DFT results

## 4H-SiC channel with an a-Ta0.7Lu0.3O2.2 dielectric
DFT (r2SCAN) results
remark: a learned potential made the glass
dielectric layer mass density: 7.775 g/cm3
insulator ε∞: 3.894

## gallium antimonide channel with an a-Ta0.9La0.1O2.4 dielectric
DFT (r2SCAN) results
remark: a learned potential made the glass; this method failed its lab check
dielectric layer mass density: 7.070 g/cm3
insulator ε∞: 4.065

## 4H-SiC channel with an a-Mg2Y2O5 dielectric
DFT (r2SCAN) results
remark: a learned potential made the glass
dielectric layer mass density: 4.18 g/cm3
insulator ε∞: 3.44

## gallium nitride channel with an a-CaMgO2 dielectric
DFT (r2SCAN) results
remark: a learned potential made the glass
dielectric layer mass density: 2.830 g/cm3
insulator ε∞: 3.084